Simulation summary

Ag2 S3 Zr1 (P31m) / HSEsol / magnetic moment: 0.00 μB per formula unit
In2 N4 W1 (Fd$\bar{3}$m) / r2SCAN / magnetic moment: 0.00 μB/formula unit
Se8 Sn1 V2 Zr1 (C2) / LDA (remark: another spin order may be lower) / magnetic moment per formula unit: 1.63 μB
Ba1 Ru2 Si2 (I4/mmm) / r2SCAN / total magnetic moment: 0.00 μB per formula unit
Cs7BiTe (Amm2) / rev-vdW-DF2 / total magnetic moment: 0.00 μB/formula unit
Hf6 O1 Zr3 (Cmc2$_{1}$) / r2SCAN / total magnetic moment: 0.00 μB per formula unit
wurtzite BeO (P6$_{3}$mc) / r2SCAN+U / magnetic moment: 0.00 μB/formula unit
Ba2SrRuO6 (I4/m) / HSE06 (remark: not the ground state) / magnetic moment: 2.0 μB/formula unit
Cu2 S4 V1 Zn1 (I$\bar{4}$2m) / r2SCAN (remark: another spin order may be lower) / total magnetic moment: 1.00 μB per formula unit
AcBiAl2O6 (R3) / HSE06 / net magnetic moment: 0.00 μB per formula unit
KYCdTe3 (Cmcm) / r2SCAN+rVV10 / total magnetic moment: 0.00 μB per formula unit
Fe2 Ge1 W4 (Pnma) / r2SCAN / total magnetic moment per formula unit: 0.00 Bohr magnetons
Hf1 Mn1 Ti2 (F$\bar{4}$3m) / r2SCAN / magnetic moment: 1.14 μB/formula unit
Hf2 Na4 O12 Si3 (R$\bar{3}$c) / r2SCAN / magnetic moment: 0.00 μB per formula unit
Co2 Eu1 Si2 (I4/mmm) / LDA (VWN) / magnetic moment: 6.80 μB per formula unit
Co4 Ni2 Pd1 Pt1 (Pm) / HSE12s (remark: another spin order may be lower) / total magnetic moment: 10.50 μB/formula unit
Ca1 O4 S1 (R3m) / r2SCAN / total magnetic moment: 0.00 μB per formula unit
TiGeSe3 (Pnma) / r2SCAN+D4 / total magnetic moment: 0.00 μB/formula unit
Fe8 Re1 W3 (P3m1) / r2SCAN (remark: another spin order may be lower) / net moment: 19.27 μB/formula unit
Ca2 P2 Te1 Zn2 (R3m) / r2SCAN+rVV10 / total magnetic moment: 0.00 μB/formula unit
Ba1 Be3 H2 O4 (Ama2) / r2SCAN / total magnetic moment per formula unit: 0.00 μB
Sr2CuO2Br (R-3m) / r2SCAN+rVV10 / magnetic moment: 0.00 μB/formula unit
Ni1 O4 W1 (P2/c) / r2SCAN+U+rVV10 / total magnetic moment: 0.00 μB/formula unit
F2 O1 Sm2 Te1 (P6$_{3}$/m) / r2SCAN (remark: 4f moments left out) / magnetic moment: 0.00 μB per formula unit
Ca1 Mo1 O4 (Pbcn) / r2SCAN / total magnetic moment: 0.00 μB per formula unit
As1 Ca1 Cr2 P1 (I4mm) / PW91 (remark: another spin order may be lower) / magnetic moment: 2.54 μB per formula unit
Al4RuCo4Ni (P4/mmm) / LDA (remark: doubtful; another spin order may be lower) / total magnetic moment per formula unit: 2.14 Bohr magnetons
Co1 Hf4 P1 (P4/mcc) / r2SCAN / total magnetic moment: 0.00 μB/formula unit
Br1 In1 O3 Te1 (Pnma) / r2SCAN+rVV10 / magnetic moment: 0.00 μB/formula unit
Fe2GeO5 (Cmcm) / HSE12s (remark: other calculations of this phase find no net moment) / net magnetic moment: 10.0 μB per formula unit
BaPd2Sb2 (P4/nmm) / r2SCAN / total magnetic moment: 0.00 μB/formula unit
Br7 K1 Mo2 (Fmm2) / HSE06 / net magnetic moment: 0.00 μB/formula unit